DFT results

Compound & Symmetry & Method & Result \\
\hline
NiPdPtAu & #99 & DFT (r2SCAN) & cell volume V 58.68 Å³; number of atoms in the cell 4; volume per atom 14.67 Å³ \\
NiSn2 & Fm-3m & DFT (r2SCAN) & cell volume 241.9 Å³; number of atoms in the cell 12; volume per atom 20.16 Å³ \\
antifluorite dicalcium silicide & - & DFT (PBEsol) & unit cell volume (12 atoms) 356.8 Å³; volume per atom 29.73 Å³ \\
SrMgAgGa$_{2}$ & #44 & DFT (r2SCAN) & unit cell volume (Z = 2) 224.7 Å³; volume per atom 22.47 Å³ \\
SnCSi$_{6}$ & #160 & DFT (PBE) & unit-cell volume (hexagonal axes, Z = 3) 458.8 Å³ \\
α-tin(II) oxide & #129 & vdW-DF-C09 & unit cell volume 70.26 Å³; number of formula units Z 2 \\
BaSrPd$_{2}$As$_{2}$ & #164 & MACE-MPA-0 (machine-learned potential) & volume of the unit cell 151.1 Å³; number of formula units Z 1; volume per atom 25.18 Å³ \\
Heusler ScCu$_{2}$In & - & DFT (r2SCAN) & unit cell volume (16 atoms) 257.5 Å³; volume per atom 16.09 Å³ \\
Eu2Au4GaGe3 & P-4m2 & DFT (PBEsol) & unit cell volume (Z = 1) 201.5 Å³; volume per atom 20.15 Å³ \\
Li$_{2}$ZnGe & #216 & PBE+D3 & unit cell volume (Z = 4) 217.9 Å³; volume per atom 13.62 Å³ \\
NaInTi$_{2}$O$_{2}$ & #187 & DFT (r2SCAN) & volume of the unit cell (6 atoms) 81.72 Å³; volume per atom 13.62 Å³ \\
TaTiCo$_{6}$ & #187 & DFT (PBEsol) & cell volume V 90.44 Å³; number of atoms in the cell 8 \\